Calculated properties

VAs (Cmcm) (double counting: fixed, kelvin: 300) was studied in PBEsol+DMFT at 300 K with a fixed double counting, where its proportion of states on the magnetic ions at the poorer edge of the DMFT band gap, defined as 0 if the gap is absent or set by a broad band equals 0.00 %. Within r2SCAN meta-GGA, orthorhombic Cr₃Ir₅ (Amm2, No. 38) is found to have a volume magnetization μ0M of 0.12 T and a P(EF) of 2 %. monoclinic SrLaO₂(O₂) (Cm, No. 8) was studied in r2SCAN meta-GGA, where its mass per unit volume equals 4.85 g/cm^3, its decomposition energy (negative if stable) equals 90 meV per atom and its atomization energy per atom equals 5.38 eV per atom. tetragonal V₄Rh₄Ir₅ (I4/m, No. 87) was studied in r2SCAN meta-GGA, where its avg. Im ε_inter for λ from 800 to 2500 nm equals 75. Ta3Ir2In3 (P-62m) was studied in GGA-PBEsol, where its average volume per atom equals 18.0 Å³/atom. Within r2SCAN+rVV10, trigonal MoHg₇P₁₃ (P-3, No. 147) (remark: the magnetic order is undecided) is found to have a net magnetic moment μ of 0.00 μB per atom. tetragonal Ba₁₀CaLa (I4/mmm, No. 139) (+2% biaxial strain in the (100) plane) was studied in r2SCAN meta-GGA, where its unit-cell parameter c equals 30.83 angstrom, its mass per unit volume equals 3.483 g/cm^3, its avg. NN distance rNN equals 4.226 angstrom, its minimum distance from La to its nearest neighbors equals 4.089 angstrom, its distance from lanthanum to the furthest atom in its first coordination sphere equals 4.178 angstrom and its perpendicular strain ε⊥ along the (100) normal equals -0.886 %. orthorhombic Mn₂ReAl₅ (Amm2, No. 38) was studied in AM05 (remark: doubtful: it includes the strain energy of another functional's geometry), where its E_form equals -0.16 eV per atom. Within HSE06 hybrid DFT, CeCu6O8I (Fm-3m) is found to have a largest absolute integrated magnetization in any Cu atomic sphere of 0.71 μ_B. monoclinic CaCuCl₃ (C2/c, No. 15) was studied in r2SCAN+rVV10, where its E_form equals -1.90 eV per atom. monoclinic C₉H₇ClN₂S₂ (P2₁, No. 4) was studied in r2SCAN+rVV10, where its electron DOS effective mass equals 3.5 m0, its 300 K effective density of conduction-band states NC equals 1.6e+20 per cm³, its splitting between the lowest and second-lowest conduction bands equals 0.00 eV, its effective hole mass equals 9.5 m0, its DOS effective mass m*_DOS (holes) equals 9.9 m0 and its effective density of states in the valence band at 300 K equals 7.8e+20 per cm³. Within r2SCAN meta-GGA, Ru2RhAl3 (P4/mmm) is found to have an average volume per atom of 13.2 Å³/atom. Within r2SCAN meta-GGA, cubic MgNi₃B (Pm-3m, No. 221) is found to have a shortest Ni–B bond length of 1.91 angstrom and a shortest Mg–Ni bond length of 2.71 angstrom. monoclinic Cs₂NpBr₄F₂ (C2/m, No. 12) was studied in r2SCAN+U, where its E_form equals -2.48 eV per atom. Within r2SCAN meta-GGA, orthorhombic ZnMnScS₄ (Imma, No. 74) (remark: without LO-TO splitting) is found to have a top zone-centre optical mode of 377 cm^-1. tetragonal ordered PbSe₀.₅Te₀.₅ (P4/nmm, No. 129) (+2.4% biaxial strain in the (001) plane, other dimensions held) was studied in HISS, where its frequency of the lowest Γ-point optical mode (negative values denote imaginary frequencies) equals -64.72 cm^-1. Within GGA-PBEsol, orthorhombic V₃Zn (Cmmm, No. 65) is found to have a net magnetic moment μ of 0.00 μB per atom. Within Meep, on r2SCAN, cubic ZrRuRhAl (F-43m, No. 216) (remark: a lower bound) is found to have a WGP extinction ratio at 365 nm of 67.6 dB. Within r2SCAN+rVV10 with HSE06 band edges, the CuAlSe₂(101)/AgGaS₂(101) heterojunction, lattice match 3 (remark: this method missed its lab check) is found to have a VBO (CuAlSe₂ relative to AgGaS₂) of 0.35 eV and a CBO (CuAlSe₂ relative to AgGaS₂) of 0.39 eV. A random solid solution of Cr₀.₇₅W₀.₂₅B (I4₁/amd, No. 141) was studied in r2SCAN meta-GGA, where its E_form equals -0.40 eV per atom. Within r2SCAN+rVV10, Ba2SrAs2 (P-3m1) is found to have an E_form of -1.29 eV per atom. Within r2SCAN+rVV10, tetragonal Ba₃O₂ (I4₁md, No. 109) is found to have an atomization energy per atom of 4.65 eV per atom and a mass per unit volume of 4.05 g/cm^3. monoclinic Mg₃Ga₃Al (C2/m, No. 12) was studied in r2SCAN meta-GGA, where its avg. Im ε_inter for λ from 800 to 2500 nm equals 45. Within r2SCAN+rVV10, C13H14Co (Pc) is found to have a conduction-band effective mass of 5.40 m0. tetragonal NbRuPtAl (I-4m2, No. 119) was studied in SevenNet-l3i5 (machine-learned potential), where its frequency of the lowest Γ-point optical mode (negative values denote imaginary frequencies) equals 76.19 cm^-1. Within GFN1-xTB (tight binding), tetragonal ordered Sn₀.₁Ge₀.₉ (I-4m2, No. 119) is found to have a frequency of the lowest Γ-point optical mode (negative values denote imaginary frequencies) of 37.32 cm^-1. S-site F in orthorhombic AgNiSbS₃ (P2₁2₁2₁, No. 19) (site 4a at 0.16 0.12 0.91, in the growth that favours it most) was studied in r2SCAN with HSE06 band edges, where its formation energy (charge +1, Fermi level at VBM) equals 0.23 eV and its formation energy (charge -1, Fermi level at VBM) equals 2.23 eV. Within r2SCAN meta-GGA, tetragonal Hf₂ZrPt₄Sb₄ (I-42m, No. 121) (at 300 K) is found to have a percentage ratio of third-order to harmonic forces under classical thermal sampling of 15, a 100 × τ_4ph⁻¹/τ_total⁻¹ for heat-carrying modes of 3 and a tunnelling contribution as a percentage of thermal conductivity of 1. A Se monovacancy in sulvanite-type Cu₃VSe₄ was studied in r2SCAN with HSE06 band edges (remark: further charges may be stable), where its no-phonon line energy for electron trapping by the defect in charge state +1 equals 0.94 eV, its Franck-Condon shift dFC for capture of an electron by a center of charge +1 equals 0.21 eV, its average phonon energy ⟨ħω⟩ for electron trapping at a defect of charge +1 equals 13 meV, its Huang–Rhys factor S (lower bound, electron capture, q = +1) equals 15.2, its classical barrier for nonradiative electron capture in the +1 charge state equals 0.65 eV and its PL band maximum ħω_max for radiative capture of a CBM electron in charge state +1 equals 0.73 eV. Electrons in TaP (I41md) was studied in r2SCAN+SOC (remark: The undoped crystal's own electrons and holes change the coefficient by 10 μV/K or more up to 10²⁰ per cm³ at 300 K, up to 10²⁰ at 600 K and up to 10²¹ at 900 K, and the second set's often at heavier doping and lower temperature too. Those values hang on the overlap, and on giving electrons and holes the same relaxation time. r2SCAN can close a real gap. HSE06 gives these bands no gap), where its Seebeck coefficient α for a doping density of 1e+18/cm³ at 300 K equals -13 μV/K, its Seebeck coefficient α for a doping density of 1e+19/cm³ at 300 K equals -22 μV/K, its Seebeck coefficient α for a doping density of 1e+20/cm³ at 300 K equals -78 μV/K and its Seebeck coefficient α for a doping density of 1e+21/cm³ at 300 K equals -56 μV/K. MgSO4 (I-4) (-0.5% uniaxial strain along [001]) was studied in r2SCAN meta-GGA, where its frequency of the lowest Γ-point optical mode (negative values denote imaginary frequencies) equals 88.93 cm^-1. Within GGA-PBEsol, Rh2PtAl4 (R-3m) is found to have a bulk elastic modulus of 174 GPa.